{"compound": "At1 Ba2 Bi1", "space_group": "Fd-3m", "method": "r2SCAN+rVV10", "unit cell volume [Å³]": 3042, "number of formula units Z": 16}
{"compound": "Na3VS2Se2", "space_group": "Cmm2", "method": "SevenNet-0 (machine-learned potential)", "unit cell volume [Å³]": 669.9, "number of formula units Z": 2, "volume per atom [Å³]": 41.87}
{"compound": "Al1 Cu1", "space_group": "Pm-3m", "method": "LDA", "unit cell volume (Z = 1) [Å³]": 24.98}
{"compound": "C1 Y5", "space_group": "R-3m", "method": "r2SCAN+D3(BJ)", "unit cell volume (hexagonal axes, 18 atoms) [Å³]": 501.5}